Calculated properties

[GGA-PBEsol] KNaO6Ru2 (space group C2/c, monoclinic) (remark: not the ground state): net moment = 2.0 μB per formula unit
[r2SCAN+rVV10] wurtzite-derived N2SiZn: net moment per formula unit = 0.00 μB
[r2SCAN meta-GGA] BaHf2N4Sr (space group P4mm, tetragonal): net magnetic moment = 0.00 μB/formula unit
[r2SCAN meta-GGA] B2MoTa (space group Amm2, orthorhombic): net moment per formula unit = 0.00 μB
[r2SCAN meta-GGA] epsilon-InNi (space group P6/mmm, hexagonal): magnetic moment per formula unit = 0.00 μB
[r2SCAN meta-GGA] Ba2AlRuO6 (space group Fm-3m): net moment = 0.00 μB/formula unit
[r2SCAN meta-GGA] BaF6Pt (space group R-3, rhombohedral): magnetic moment = 0.00 μB/formula unit
[r2SCAN+rVV10] Bi2SF4 (space group P-3m1): magnetic moment = 0.00 μB per formula unit
[r2SCAN meta-GGA] C4ReSc3 (space group Immm, orthorhombic): net moment = 0.00 μB/formula unit
[r2SCAN+rVV10] O6TeTm2 (space group P-31m, trigonal) (remark: 4f moments left out): magnetic moment = 0.00 μB/formula unit
[PBE0] monoclinic C2Ca-II: magnetic moment = 0.00 μB/formula unit
[GGA-PBEsol] CdFe4P4S (space group I4/mmm, tetragonal) (remark: another spin order may be lower): net moment = 3.29 μB/formula unit
[r2SCAN meta-GGA] AlBa3GeLaO8 (space group Pc, monoclinic): magnetic moment per formula unit = 0.00 μB
[r2SCAN meta-GGA] Ni2RhSi6 (space group I4/mmm, tetragonal): net magnetic moment = 0.00 μB per formula unit
[r2SCAN meta-GGA] KLi2PS4 (space group I-42m, tetragonal): magnetic moment = 0.00 μB per formula unit
[HSE06 hybrid DFT] N2SZr2 (space group P-3m1, trigonal): net magnetic moment = 0.00 μB per formula unit